Within r2SCAN+rVV10 shifted to the HSE06 gap, C₁₁H₁₀Cu₂I₂N₂S (space group P1̄) is found to have an onset of direct absorption at 1 per μm of 2.85 eV, a calculated onset above band gap of 0.07 eV, an onset of direct absorption at 10 per μm of 3.06 eV, a direct absorption at 589 nm of 0.00 per μm and an efficiency of an ideal solar cell 0.5 μm thick by direct absorption of 6.4 %.

Within r2SCAN shifted to the HSE06 gap, GaO₆PrTe (space group P3̄1c) (remark: 4f levels left out) is found to have an onset of direct absorption at 1 per μm of 5.65 eV, a calculated onset above band gap of 0.41 eV, an onset of direct absorption at 10 per μm of 6.01 eV, a direct absorption at 589 nm of 0.00 per μm and an efficiency of an ideal solar cell 0.5 μm thick by direct absorption of 0.0 %.

Within r2SCAN shifted to the HSE06 gap, Lu₅O₁₂Y₃ (space group I2₁2₁2₁) is found to have an onset of direct absorption at 1 per μm of 5.59 eV, a calculated onset above band gap of 0.05 eV, an onset of direct absorption at 10 per μm of 6.57 eV, a direct absorption at 589 nm of 0.00 per μm and an efficiency of an ideal solar cell 0.5 μm thick by direct absorption of 0.0 %.

SrScInCl6 (space group P-31c) was studied in r2SCAN+rVV10 shifted to the HSE06 gap, where its onset of direct absorption at 1 per μm equals 3.83 eV, its calculated onset above band gap equals 0.24 eV, its onset of direct absorption at 10 per μm equals 4.00 eV, its direct absorption at 589 nm equals 0.00 per μm and its efficiency of an ideal solar cell 0.5 μm thick by direct absorption equals 0.2 %.

F₈K₆Pb (space group R3̄) was studied in r2SCAN shifted to the HSE06 gap, where its onset of direct absorption at 1 per μm equals 6.47 eV, its calculated onset above band gap equals 0.02 eV, its onset of direct absorption at 10 per μm equals 6.52 eV, its direct absorption at 589 nm equals 0.00 per μm and its efficiency of an ideal solar cell 0.5 μm thick by direct absorption equals 0.0 %.

Within r2SCAN+rVV10 shifted to the HSE06 gap, GdRb₂Se₄Y (space group P3̄m1) is found to have an onset of direct absorption at 1 per μm of 3.21 eV, a calculated onset above band gap of 0.42 eV, an onset of direct absorption at 10 per μm of 3.51 eV, a direct absorption at 589 nm of 0.00 per μm and an efficiency of an ideal solar cell 0.5 μm thick by direct absorption of 3.4 %.

KV2SbO8 (space group Pnma) was studied in r2SCAN shifted to the HSE06 gap, where its onset of direct absorption at 1 per μm equals 4.81 eV, its calculated onset above band gap equals 0.23 eV, its onset of direct absorption at 10 per μm equals 5.05 eV, its direct absorption at 589 nm equals 0.00 per μm and its efficiency of an ideal solar cell 0.5 μm thick by direct absorption equals 0.0 %.

CuSn(PO4)2 (space group P21/m) was studied in r2SCAN shifted to the HSE06 gap, where its onset of direct absorption at 1 per μm equals 4.32 eV, its calculated onset above band gap equals 0.00 eV, its onset of direct absorption at 10 per μm equals 4.36 eV, its direct absorption at 589 nm equals 0.00 per μm and its efficiency of an ideal solar cell 0.5 μm thick by direct absorption equals 0.0 %.

BiGaO₃ (space group R3̄) was studied in r2SCAN+rVV10 shifted to the HSE06 gap, where its onset of direct absorption at 1 per μm equals 4.23 eV, its calculated onset above band gap equals 0.07 eV, its onset of direct absorption at 10 per μm equals 4.73 eV, its direct absorption at 589 nm equals 0.00 per μm and its efficiency of an ideal solar cell 0.5 μm thick by direct absorption equals 0.0 %.

Within r2SCAN+rVV10 shifted to the HSE06 gap, Cs₂Na₂P₂S₆ (space group C2/m) is found to have an onset of direct absorption at 1 per μm of 4.09 eV, a calculated onset above band gap of 0.65 eV, an onset of direct absorption at 10 per μm of 4.51 eV, a direct absorption at 589 nm of 0.00 per μm and an efficiency of an ideal solar cell 0.5 μm thick by direct absorption of 0.1 %.

CuInO(PO4) (space group Pnma) was studied in r2SCAN shifted to the HSE06 gap, where its onset of direct absorption at 1 per μm equals 4.21 eV, its calculated onset above band gap equals 0.10 eV, its onset of direct absorption at 10 per μm equals 4.22 eV, its direct absorption at 589 nm equals 0.00 per μm and its efficiency of an ideal solar cell 0.5 μm thick by direct absorption equals 0.0 %.

KBCl₄ (potassium tetrachloroborate) (space group P2₁/m) was studied in r2SCAN+rVV10 shifted to the HSE06 gap, where its onset of direct absorption at 1 per μm equals 7.79 eV, its calculated onset above band gap equals 0.46 eV, its onset of direct absorption at 10 per μm equals 8.25 eV, its direct absorption at 589 nm equals 0.00 per μm and its efficiency of an ideal solar cell 0.5 μm thick by direct absorption equals 0.0 %.

Within r2SCAN shifted to the HSE06 gap+SOC, AtNaO₃ (space group Pnma) is found to have an onset of direct absorption at 1 per μm of 4.32 eV, a calculated onset above band gap of 0.12 eV, an onset of direct absorption at 10 per μm of 4.44 eV, a direct absorption at 589 nm of 0.00 per μm and an efficiency of an ideal solar cell 0.5 μm thick by direct absorption of 0.0 %.

Within r2SCAN shifted to the HSE06 gap, AgF₆InZn (space group P3̄1c) is found to have an onset of direct absorption at 1 per μm of 4.17 eV, a calculated onset above band gap of 0.60 eV, an onset of direct absorption at 10 per μm of 7.09 eV, a direct absorption at 589 nm of 0.00 per μm and an efficiency of an ideal solar cell 0.5 μm thick by direct absorption of 0.1 %.